Calculated properties

ScSbSe3 in R3m, No. 160; r²SCAN and r²SCAN+rVV10 (remark: signs depend on the cell's orientation); electronic term of the EO tensor element r33: 8.69 pm/V; electronic term of the EO tensor element r22: -3.97 pm/V; electronic term of the EO tensor element r51: -2.34 pm/V; electronic term of the EO tensor element r13: -1.51 pm/V
ZnGa5Al in P4/mmm; DFT (r2SCAN); ⟨V_Bader⟩(Zn): 16.3 Å3; ⟨V_Bader⟩(Ga): 18.7 Å3; ⟨V_Bader⟩(Al): 13.7 Å3
AgPt2NiSc4 in R-3m, No. 166; DFT (r2SCAN) (remark: metallic, and in good metals electrons carry most of the heat); bulk modulus divided by modulus of rigidity: 3.06; longitudinal wave speed cL: 4.57 km/s; S-wave velocity VS: 2.18 km/s; average speed of sound: 2.45 km/s; ΘD: 280 K; κ_min: 0.73 W/(m K)
MnRuAs2 in Pmc21; DFT (r2SCAN); total magnetic moment per atom: 0.74 Bohr magnetons per atom
Mg5CaAs4 in P-3m1, No. 164; DFT (PBEsol); effective mass of electrons: 0.35 mₑ
CdNa2GeS4 in I-4, No. 82; r²SCAN+rVV10; zz component of the Cd electric-field-gradient tensor in its principal axis system: 6.09 ×10²¹ V/m²; electric field gradient asymmetry η at the cadmium nucleus: 0.01; zz component of the Ge electric-field-gradient tensor in its principal axis system: 3.15 ×10²¹ V/m²; electric field gradient asymmetry η at the germanium nucleus: 0.00; Ge quadrupolar coupling magnitude: 14.9 MHz; highest ν_NQR(Ge): 2.49 MHz
TcW5As12 in P-1, No. 2; DFT (r2SCAN); formation energy per atom: -0.08 eV atom⁻¹
Ag3LiNa2C6 in R32, No. 155; AM05; harmonic average of the effective mass of holes over crystal directions: 1.702 mₑ